Simulation summary

DFT-r2SCAN gives CsRa4B3N6 [Im-3m] a crystallographic density D_x of 6.41 g/cm^3, a formation energy ΔE_cp relative to the most competing phases of 59 meV/atom and a cohesive energy per atom of 4.80 eV per atom.
r2SCAN+rVV10 predicts that kaolinite (Al₂Si₂O₅(OH)₄) has an elastic constant C24 of 6.4 GPa, an elastic constant C25 of -2.7 GPa, an elastic constant C26 of -1.1 GPa, an elastic constant C34 of 4.4 GPa, an elastic constant C35 of -1.2 GPa and an elastic constant C36 of -0.2 GPa.